Calculated properties

compound & space group & theory & result \\
\hline
monoclinic C₁₅H₁₄AuCl₂NS₂ & C2/c, #15 & r²SCAN+rVV10 & unit cell volume 1565 Å³; number of atoms in the cell 140 \\
rhombohedral CdLa₂VO₆ & R-3, #148 & r²SCAN & conventional cell volume (hexagonal axes) 394.1 Å³; number of formula units Z 3; volume per atom 13.14 Å³ \\
cubic cesium cadmium bromide & - & PBE+D3(BJ) & cell volume 170.3 Å³; number of formula units Z 1 \\
tetragonal In₃GaN₄ & I-42m, #121 & PBEsol & cell volume V 229.8 Å³; number of formula units Z 2 \\